Computed values

tetragonal La5Si3 in I4/mcm
functional: PBE+D3
spin moment of lanthanum: 0.00 μB